Calculated properties

A silicon-on-gallium antisite defect in ZnGa2SiAs4 in I-42m (in the growth environment that most promotes this defect) was studied in r2SCAN with HSE06 band edges, where its formation energy with the Fermi level at midgap equals 0.51 eV. Within r2SCAN with HSE06 band edges, antimony replacing germanium in BeGeN2 in Pna2_1 (in equilibrium with the competing phases the host would decompose into) (remark: further charges may be stable) is found to have a formation energy with the Fermi level at midgap of 3.06 eV. Within r2SCAN+rVV10 with HSE06 band edges, a selenium monovacancy in BaCuScTe2Se in Cmcm (in the growth environment that most promotes this defect) (remark: further charges may be stable) is found to have a formation energy with the Fermi level at midgap of 2.47 eV. Si vacancy in InSiTe in R-3m (in the growth that favours it most) was studied in r2SCAN+rVV10 with HSE06 band edges (remark: further charges may be stable), where its formation energy with the Fermi level at midgap equals 1.02 eV. O on Cl's site in Tm4O4(BO3)Cl in P21/c (in the growth that favours it most) was studied in r2SCAN with HSE06 band edges, where its formation energy with the Fermi level at midgap equals 0.54 eV. S on As's site in Ca5Ga2As6 in Pbam (site 4h at 0.16 0.1 0.5, in the growth that favours it most) was studied in r2SCAN with HSE06 band edges (remark: further charges may be stable), where its formation energy with the Fermi level at midgap equals 1.11 eV. Aluminum replacing magnesium in Mg2ZnSeS2 in Cmc2_1 (in the growth environment that most promotes this defect) was studied in r2SCAN with HSE06 band edges (remark: further charges may be stable), where its formation energy with the Fermi level at midgap equals -0.38 eV. Interstitial H in Bi2O2Se in C2/c (in the growth that favours it most) was studied in r2SCAN+rVV10 with HSE06 band edges, where its formation energy with the Fermi level at midgap equals 0.27 eV.